According to DFT (PBEsol), manganese distannide (I4/mcm) has a largest spin polarisation along any direction of a current that phonons alone scatter of 0.00 %, a size of the mean spin polarisation of a current that phonons alone scatter of 0.00 % and a phonon-limited resistivity at 300 K along the best direction of 48.40 μΩ cm.